First-principles data

Calculations on In4BPSb4 (space group R3m) with r²SCAN yield an energy of formation of 0.03 eV per atom.
Calculations on CdSc2O4 (space group No. 227) with r²SCAN yield an energy of formation of -3.12 eV per atom.
With PET-OMat-S (machine-learned potential), we obtain for GdIr (space group No. 194) an energy of formation of -0.73 eV per atom.
Calculations on Mg6InSn (space group No. 123) with r²SCAN yield an energy of formation of -0.12 eV per atom.
Calculations on PtZnAg2 (space group P-6m2) with r2SCAN+SOC (remark: doubtful: it includes the strain energy of another functional's geometry) yield an energy of formation of -0.04 eV per atom.
With r2SCAN+U, we obtain for Cs2PuF6 (space group No. 164) an energy of formation of -3.55 eV per atom.
With r²SCAN, we obtain for UGeO4 (space group No. 141) (remark: doubtful: it includes the strain energy of another functional's geometry) an energy of formation of -2.79 eV per atom.
Calculations on RbMgCd3Sb3 (space group No. 25) with r2SCAN+rVV10 yield an energy of formation of -0.34 eV per atom.
With r2SCAN+rVV10, we obtain for BaBi2Se4 (space group No. 63) an energy of formation of -1.00 eV per atom.
Calculations on SrHfSi2O7 (space group No. 5) with r²SCAN yield an energy of formation of -3.35 eV per atom.
With r²SCAN, we obtain for spinel HgCr2Se4 an energy of formation of -0.70 eV per atom.
Calculations on a random solid solution of Mn3Ni0.75Cu0.25N (space group No. 221) with r²SCAN yield an energy of formation of -0.36 eV per atom.